Calculated properties

With r2SCAN+D3, we obtain for BaCe3O4Cl4 (P4mm, tetragonal) a unit-cell volume (12 atoms) of 231.8 Å³.